First-principles data

Formula & Space group & System & Functional & Remark & Result \\
\hline
BiLaTl2Se4 & P2/m & - & r2SCAN+rVV10 & - & average Bader volume of Tl 31.3 Å^3; average Bader volume of La 22.1 Å^3; average Bader volume of Bi 24.4 Å^3; average Bader volume of Se 34.0 Å^3 \\
Tl5SrTiVS8 & P21 & (101) surface, another cut & r2SCAN+rVV10 & perhaps lowered by a distortion & surface formation energy 0.3 J m⁻² \\
TiNH & F-43m & - & TPSS & - & computed direct gap E_g,dir 0.666 eV \\
Ti2VSb & P42/mmc & - & r2SCAN meta-GGA & - & bulk resistivity times mean free path along the axis where the product is largest 17.9 ×10⁻¹⁶ Ω m² \\